Simulation summary

Ag₄Mg₂ScY [R-3m] by r2SCAN => D(E_F) 0.63 per eV per atom
B₆HfTa₂ [P6/mmm] by r2SCAN => D(E_F) 0.24 per eV per atom